According to PBEsol, Al3GaP4 [P-43m] (+1.5% uniaxial strain along [001], other dimensions held) has a low-frequency dielectric constant of 11.2. At the r²SCAN level, ordered Cs0.5Rb0.5Au [Amm2] shows a volume of 38.2 Å³/atom. At the r²SCAN level, BaCu2Mn2S4 [P2/m] shows a mass density of 4.22 g/cm^3, a formation energy with respect to competing phases of 9 meV per atom and an energy of cohesion of 4.24 eV/atom. At the r²SCAN+rVV10 level, cesium tetrathiotungstate (Cs2WS4) [Ama2] shows a mass density of 3.80 g/cm^3, a formation energy with respect to competing phases of 68 meV per atom and an energy of cohesion of 4.33 eV/atom. At the PBE level, monoclinic AlNbO4 [C2/m] shows a calculated minimum direct band gap of 3.80 eV. According to r²SCAN+rVV10, YO(OH) [Pmn21] has a formation energy with respect to competing phases of 44 meV per atom. At the r²SCAN+rVV10 level, CsCuCd2Se3 [Ama2] shows a calculated Eg of 0.12 eV. According to G0W0 with spin-orbit coupling, PbIF [P4/nmm] has a calculated Eg of 3.05 eV. At the PBEsol level, NpSbO6 [R-3] shows a mass density of 6.57 g/cm^3. At the PBE level, Hf3Fe4Si4 [Immm] shows a mass density of 9.28 g/cm^3, a formation energy with respect to competing phases of 49 meV per atom, an energy of cohesion of 5.86 eV/atom and a N(EF) of 0.75 per eV per atom. According to r²SCAN+rVV10, Li2AgSi [F-43m] has an enthalpy of formation of -0.24 eV/atom. According to PBEsol, MgGeN2 [R3m] (remark: doubtful) has a shortest Ge–neighbor distance in the first coordination shell of 1.759 angstrom and a longest Ge bond length in the first coordination shell of 1.759 angstrom.